First-principles data

ZrTeSe (space group P3m1, No. 156) by r²SCAN+D4 -> reflectance (633 nm) 52 %, planar-surface αs 58 %